Simulation summary

With HSE06, we obtain for an Al substitutional on Mg in magnesium cadmium sulfide (MgCd2S3) [Imm2, No. 44] a (+/0) level relative to the valence band maximum of 2.73 eV and a (+/0) level's depth below the conduction band minimum of 0.05 eV.